[r2SCAN+U] Y2MgNiO6 (P21/c): hull distance = 13 meV/atom, density = 5.56 g/cm3